Simulation summary

compound; space group; method; result
Ba1 N4 Ni2; No. 65; DFT-r2SCAN; "volume of the conventional unit cell (14 atoms) 208.5 Å³; volume per atom 14.89 Å³"
Mo1 N24 Ta3 W12; No. 162; DFT-PBEsol; "unit cell volume 437.2 Å³; number of formula units Z 1"
Mo1 S4 Sn1; No. 109; DFT-r2SCAN; "volume of the conventional unit cell 518.0 Å³; number of atoms in the cell 24; volume per atom 21.58 Å³"
Al2 As2 Ga3 N3; No. 5; DFT-HSE06; volume of the unit cell (Z = 2) 293.0 Å³
H5 Na1 Rb4; No. 166; optB88-vdW; "unit cell volume (hexagonal axes) 710.6 Å³; number of formula units Z 3"
TiO2 (titania); No. 227; PBEsol+D3(BJ); "volume of the unit cell 574.7 Å³; number of formula units Z 8"
Mo1 N3 Ti2 Zr6; No. 12; PET-OMat-S (machine-learned potential); unit cell volume (Z = 2) 404.6 Å³
Ac1 Nb2 O8 Y1; No. 82; r²SCAN+rVV10; "unit cell volume 327.6 Å³; number of atoms in the cell 24"
Cl1 F6 K1; No. 166; PET-MAD-S 1.6 (machine-learned potential); "volume of the conventional unit cell (hexagonal axes) 354.5 Å³; number of atoms in the cell 24"
2H-indium(III) arsenide; -; PET-OMAD-S+D3(BJ) (machine-learned potential); "cell volume V 109.5 Å³; number of atoms in the cell 4"
Fe5 Si3; No. 193; DFT-PBE; "volume of the conventional unit cell 181.8 Å³; number of atoms in the cell 16; volume per atom 11.36 Å³"
Ni3 W1; No. 123; DFT-r2SCAN; "unit cell volume 47.39 Å³; number of formula units Z 1"
Ag3 Ba1 In3; No. 59; DFT-r2SCAN; "unit cell volume 345.2 Å³; number of atoms in the cell 14; volume per atom 24.66 Å³"
Cs1 F7 Mn1 Ti1; No. 63; PBE+U; "unit-cell volume (Z = 4) 612.0 Å³; volume per atom 15.30 Å³"
Al1 Ga1 P2; No. 8; DFT-PBEsol; "volume of the unit cell 324.7 Å³; number of formula units Z 4"
Au1 Cu1 Sn1; No. 129; PET-OMat-S (machine-learned potential); volume of the conventional unit cell (Z = 2) 112.6 Å³
N1 Ti1 Zn1 Zr1; No. 10; optPBE-vdW; "volume of the conventional unit cell 120.0 Å³; number of formula units Z 2"
Ga7 Pd3; No. 229; TM; "cell volume 663.6 Å³; number of formula units Z 4; volume per atom 16.59 Å³"
Ba1 Ca1 Ir3 Rh1; No. 166; DFT-r2SCAN; "unit cell volume (hexagonal axes, Z = 6) 688.6 Å³; volume per atom 19.13 Å³"
CuZr; Pm-3m; DFT-PBE; "unit-cell volume 35.00 Å³; number of formula units Z 1"
Mo1 Nb1 O4; No. 119; DFT-PBE; cell volume V (Z = 2) 157.5 Å³
Co1 Cr2; No. 227; PET-OMat-S (machine-learned potential); cell volume V (24 atoms) 276.5 Å³
Ba2 Ca2 O1 Sb2; No. 139; SCAN; unit cell volume (14 atoms) 426.5 Å³
Ag2 Se3; No. 71; DFT-PBEsol; "volume of the conventional unit cell 217.8 Å³; number of atoms in the cell 10"